First-principles data

AlAs/GaAs(001) heterojunction
functional: r2SCAN
valence band offset of AlAs with respect to GaAs: -0.50 eV
conduction band offset of AlAs with respect to GaAs: 0.34 eV